RbScSe2 (space group R-3m), As on Se's site by the study of a defect in DD-RSH-CAM (with r²SCAN+rVV10's lattice and size correction) => donor level below the CBM (DD-RSH-CAM) 1.89 eV, DD-RSH-CAM acceptor transition level of the defect relative to the valence band maximum 1.04 eV, deepest defect level from the nearest band edge (DD-RSH-CAM) 1.04 eV
ordered Sb2Se2.625S0.375 (space group P-1, No. 2), Co_i by the study of a defect in DD-RSH-CAM (on r²SCAN+rVV10's structures) => donor level below the CBM (DD-RSH-CAM) 0.22 eV, deepest defect level from the nearest band edge (DD-RSH-CAM) 0.41 eV